{"compound": "tetragonal Sr3Ca12Y", "space_group": "P4/mmm, tetragonal", "method": "r2SCAN meta-GGA", "shortest Ca–Ca bond length [Å]": 3.79, "minimum Ca–Y interatomic distance [Å]": 3.79, "minimum Sr–Ca interatomic distance [Å]": 4.01}
{"compound": "CaGaAl", "space_group": "P-6m2", "method": "r2SCAN meta-GGA", "minimum Ga–Al interatomic distance [Å]": 2.54, "minimum Ca–Ga interatomic distance [Å]": 3.26}
{"compound": "orthorhombic Ca3Pd4Zn4", "space_group": "Immm, orthorhombic", "method": "r2SCAN meta-GGA", "minimum Pd–Zn interatomic distance [Å]": 2.46, "minimum Ca–Pd interatomic distance [Å]": 3.13}
{"compound": "BaLaSi2", "space_group": "Amm2", "method": "r2SCAN meta-GGA", "shortest Si–Si bond length [Å]": 2.48, "minimum La–Si interatomic distance [Å]": 3.20, "minimum Ba–Si interatomic distance [Å]": 3.32}